First-principles data

Crystal & Symmetry & Functional & Volume per atom [Å3/atom] \\
\hline
Tl2ZnBr4 & No. 227 & r2SCAN+rVV10 & 34.3 \\